First-principles data

Compound & Symmetry & Method & Result \\
\hline
LiFeSe4O10 & Pnc2 & r2SCAN+U & root-mean-square displacement of Li along one axis at 0 K 0.095 angstrom; root-mean-square displacement of Fe along one axis at 0 K 0.042 angstrom; root-mean-square displacement of Se along one axis at 0 K 0.039 angstrom; root-mean-square displacement of O along one axis at 0 K 0.064 angstrom \\
monoclinic Ag$_{2}$In$_{2}$TeS$_{3}$ & C2, no. 5 & r2SCAN+rVV10 & root-mean-square displacement of Ag along one axis at 0 K 0.057 angstrom; root-mean-square displacement of In along one axis at 0 K 0.044 angstrom; root-mean-square displacement of Te along one axis at 0 K 0.043 angstrom; root-mean-square displacement of S along one axis at 0 K 0.055 angstrom \\
Fe3Al2B2 & Cmmm & r²SCAN & root-mean-square displacement of Fe along one axis at 0 K 0.038 angstrom; root-mean-square displacement of Al along one axis at 0 K 0.048 angstrom; root-mean-square displacement of B along one axis at 0 K 0.053 angstrom \\
rutile ZnF2 & P42/mnm & r²SCAN & root-mean-square displacement of Zn along one axis at 0 K 0.042 angstrom; root-mean-square displacement of F along one axis at 0 K 0.063 angstrom \\
CoGeO3 & C2/c & r2SCAN+U & root-mean-square displacement of Co along one axis at 0 K 0.041 angstrom; root-mean-square displacement of Ge along one axis at 0 K 0.035 angstrom; root-mean-square displacement of O along one axis at 0 K 0.054 angstrom \\
tetragonal GaRuSbO$_{6}$ & P4$_{2}$nm, no. 102 & r²SCAN & root-mean-square displacement of Ga along one axis at 0 K 0.035 angstrom; root-mean-square displacement of Ru along one axis at 0 K 0.028 angstrom; root-mean-square displacement of Sb along one axis at 0 K 0.028 angstrom; root-mean-square displacement of O along one axis at 0 K 0.051 angstrom \\
K2NiF4-type Rb$_{2}$MgF$_{4}$ & I4/mmm, no. 139 & r²SCAN & root-mean-square displacement of Rb along one axis at 0 K 0.047 angstrom; root-mean-square displacement of Mg along one axis at 0 K 0.051 angstrom; root-mean-square displacement of F along one axis at 0 K 0.065 angstrom \\
monoclinic Al$_{4}$SnS$_{7}$ & Pc, no. 7 & r²SCAN & root-mean-square displacement of Al along one axis at 0 K 0.053 angstrom; root-mean-square displacement of Sn along one axis at 0 K 0.048 angstrom; root-mean-square displacement of S along one axis at 0 K 0.055 angstrom \\
NaSr4Sb3O12 & P21/c & r²SCAN & root-mean-square displacement of Na along one axis at 0 K 0.054 angstrom; root-mean-square displacement of Sr along one axis at 0 K 0.042 angstrom; root-mean-square displacement of Sb along one axis at 0 K 0.029 angstrom; root-mean-square displacement of O along one axis at 0 K 0.059 angstrom \\
MgSeO4 & Cmce & r²SCAN & root-mean-square displacement of Mg along one axis at 0 K 0.056 angstrom; root-mean-square displacement of Se along one axis at 0 K 0.035 angstrom; root-mean-square displacement of O along one axis at 0 K 0.062 angstrom \\
monoclinic Li$_{3}$SbO$_{4}$ & P2/c, no. 13 & r²SCAN & root-mean-square displacement of Li along one axis at 0 K 0.088 angstrom; root-mean-square displacement of Sb along one axis at 0 K 0.030 angstrom; root-mean-square displacement of O along one axis at 0 K 0.055 angstrom \\
cubic HfRuIrGa & F$\bar{4}$3m, no. 216 & r²SCAN & root-mean-square displacement of Hf along one axis at 0 K 0.027 angstrom; root-mean-square displacement of Ru along one axis at 0 K 0.031 angstrom; root-mean-square displacement of Ir along one axis at 0 K 0.027 angstrom; root-mean-square displacement of Ga along one axis at 0 K 0.039 angstrom \\
hexagonal LaAuSn & P6$_{3}$mc, no. 186 & r²SCAN & root-mean-square displacement of La along one axis at 0 K 0.038 angstrom; root-mean-square displacement of Au along one axis at 0 K 0.042 angstrom; root-mean-square displacement of Sn along one axis at 0 K 0.038 angstrom \\
ScGeNbO6 & P42nm & r²SCAN & root-mean-square displacement of Sc along one axis at 0 K 0.042 angstrom; root-mean-square displacement of Ge along one axis at 0 K 0.034 angstrom; root-mean-square displacement of Nb along one axis at 0 K 0.032 angstrom; root-mean-square displacement of O along one axis at 0 K 0.053 angstrom \\
hexagonal YInSeS & P$\bar{6}$m2, no. 187 & r2SCAN+rVV10 & root-mean-square displacement of Y along one axis at 0 K 0.040 angstrom; root-mean-square displacement of In along one axis at 0 K 0.062 angstrom; root-mean-square displacement of Se along one axis at 0 K 0.044 angstrom; root-mean-square displacement of S along one axis at 0 K 0.054 angstrom \\
monoclinic RhSbS$_{4}$ & C2/m, no. 12 & r2SCAN+rVV10 & root-mean-square displacement of Rh along one axis at 0 K 0.032 angstrom; root-mean-square displacement of Sb along one axis at 0 K 0.035 angstrom; root-mean-square displacement of S along one axis at 0 K 0.048 angstrom \\
K2Mn3V2O8(CO3) & P63/m & r2SCAN+U & root-mean-square displacement of K along one axis at 0 K 0.060 angstrom; root-mean-square displacement of Mn along one axis at 0 K 0.045 angstrom; root-mean-square displacement of V along one axis at 0 K 0.038 angstrom; root-mean-square displacement of C along one axis at 0 K 0.053 angstrom; root-mean-square displacement of O along one axis at 0 K 0.062 angstrom \\
α-NaAlO2 & R-3m & r²SCAN & root-mean-square displacement of Na along one axis at 0 K 0.056 angstrom; root-mean-square displacement of Al along one axis at 0 K 0.042 angstrom; root-mean-square displacement of O along one axis at 0 K 0.049 angstrom \\
tetragonal NdScGe & I4/mmm, no. 139 & r²SCAN & root-mean-square displacement of Nd along one axis at 0 K 0.036 angstrom; root-mean-square displacement of Sc along one axis at 0 K 0.050 angstrom; root-mean-square displacement of Ge along one axis at 0 K 0.042 angstrom \\
spinel CdCr2Se4 & Fd-3m & r²SCAN & root-mean-square displacement of Cd along one axis at 0 K 0.042 angstrom; root-mean-square displacement of Cr along one axis at 0 K 0.042 angstrom; root-mean-square displacement of Se along one axis at 0 K 0.041 angstrom \\
monoclinic PtGeSeS$_{2}$ & C2/m, no. 12 & r2SCAN+rVV10 & root-mean-square displacement of Pt along one axis at 0 K 0.033 angstrom; root-mean-square displacement of Ge along one axis at 0 K 0.042 angstrom; root-mean-square displacement of Se along one axis at 0 K 0.041 angstrom; root-mean-square displacement of S along one axis at 0 K 0.052 angstrom \\
Cs6CaS4 & P63mc & r2SCAN+rVV10 & root-mean-square displacement of Cs along one axis at 0 K 0.052 angstrom; root-mean-square displacement of Ca along one axis at 0 K 0.054 angstrom; root-mean-square displacement of S along one axis at 0 K 0.065 angstrom \\
CaMgAg & Pnma & r²SCAN & root-mean-square displacement of Ca along one axis at 0 K 0.057 angstrom; root-mean-square displacement of Mg along one axis at 0 K 0.064 angstrom; root-mean-square displacement of Ag along one axis at 0 K 0.047 angstrom \\
Cu2CdSnS4 & Pmn21 & r²SCAN & root-mean-square displacement of Cu along one axis at 0 K 0.055 angstrom; root-mean-square displacement of Cd along one axis at 0 K 0.046 angstrom; root-mean-square displacement of Sn along one axis at 0 K 0.039 angstrom; root-mean-square displacement of S along one axis at 0 K 0.052 angstrom \\
hexagonal Mn$_{3}$CrO$_{8}$ & P6$_{3}$mc, no. 186 & r2SCAN+U & root-mean-square displacement of Mn along one axis at 0 K 0.035 angstrom; root-mean-square displacement of Cr along one axis at 0 K 0.036 angstrom; root-mean-square displacement of O along one axis at 0 K 0.051 angstrom \\
Sr6Sc2Al4O15 & C2 & r²SCAN & root-mean-square displacement of Sr along one axis at 0 K 0.041 angstrom; root-mean-square displacement of Sc along one axis at 0 K 0.040 angstrom; root-mean-square displacement of Al along one axis at 0 K 0.042 angstrom; root-mean-square displacement of O along one axis at 0 K 0.060 angstrom \\
monoclinic As$_{2}$O$_{2}$Cl$_{6}$ & P2$_{1}$/c, no. 14 & r2SCAN+rVV10 & root-mean-square displacement of As along one axis at 0 K 0.045 angstrom; root-mean-square displacement of O along one axis at 0 K 0.065 angstrom; root-mean-square displacement of Cl along one axis at 0 K 0.070 angstrom \\
orthorhombic ZnInGaO$_{4}$ & Cmcm, no. 63 & r²SCAN & root-mean-square displacement of Zn along one axis at 0 K 0.043 angstrom; root-mean-square displacement of In along one axis at 0 K 0.033 angstrom; root-mean-square displacement of Ga along one axis at 0 K 0.037 angstrom; root-mean-square displacement of O along one axis at 0 K 0.055 angstrom \\
BaCu2O3 & Cmmm & r²SCAN & root-mean-square displacement of Ba along one axis at 0 K 0.037 angstrom; root-mean-square displacement of Cu along one axis at 0 K 0.041 angstrom; root-mean-square displacement of O along one axis at 0 K 0.062 angstrom \\
orthorhombic LiInS$_{2}$ & - & r²SCAN & root-mean-square displacement of Li along one axis at 0 K 0.093 angstrom; root-mean-square displacement of In along one axis at 0 K 0.042 angstrom; root-mean-square displacement of S along one axis at 0 K 0.055 angstrom \\
cubic Ge$_{3}$N$_{4}$ & I$\bar{4}$3d, no. 220 & r²SCAN & root-mean-square displacement of Ge along one axis at 0 K 0.033 angstrom; root-mean-square displacement of N along one axis at 0 K 0.050 angstrom \\
rhombohedral Ba$_{3}$Ir$_{2}$O$_{9}$ & R$\bar{3}$c, no. 167 & r²SCAN & root-mean-square displacement of Ba along one axis at 0 K 0.039 angstrom; root-mean-square displacement of Ir along one axis at 0 K 0.029 angstrom; root-mean-square displacement of O along one axis at 0 K 0.059 angstrom \\